Calculated properties

DFT-HSE06 predicts that the (001) surface of CaBiS2F (space group P4/nmm) (ending in S over Bi, from the bulk band edges) has a valence band maximum below the vacuum level of 5.27 eV. DFT-HSE06 predicts that a (110) slab of wurtzite-derived Zn2PN3 (outermost layer half a layer of Zn, subsurface N, from the bulk band edges) has a valence band maximum below the vacuum level of 6.42 eV. DFT-r2SCAN gives a (0001) slab of Ca4Bi2O9 (space group P-3c1, No. 165) a valence band maximum below the vacuum level of 4.47 eV. DFT-PBEsol predicts that the (001) surface of Cd2SiO4 (space group Fddd) (8.9 Å film) has a valence band maximum below the vacuum level of 6.78 eV. DFT-HSE06 predicts that a (101) slab of BaMg2Bi2 (space group I4/mmm, No. 139) (outermost layer half a layer of Ba, subsurface Mg, from the bulk band edges) has a valence band maximum below the vacuum level of 2.67 eV. DFT-HSE06 gives the (100) surface of juangodoyite Na2Cu(CO3)2 (space group P21/c) (ending in NaO over O, from the bulk band edges) a valence band maximum below the vacuum level of 7.06 eV. DFT-HSE06 gives a (110) slab of RbCuO2 (space group Cmcm, No. 63) (outermost layer Rb, subsurface 2 O, from the bulk band edges) a valence band maximum below the vacuum level of 4.72 eV. DFT-r2SCAN predicts that the (11-1) surface of FeRuO4 (space group P21/c) (ending in 0.75 O (out of O) over FeRuO2, from the bulk band edges) has a valence band maximum below the vacuum level of 6.15 eV.